Q: What does r2SCAN+rVV10 give for Ga3Br5 (Cmcm, No. 63)?
A: The formation energy is -0.77 eV per atom.

Q: What does PBEsol give for Sc4Li4Te7Se (R3m, No. 160)?
A: The formation energy is -1.19 eV per atom.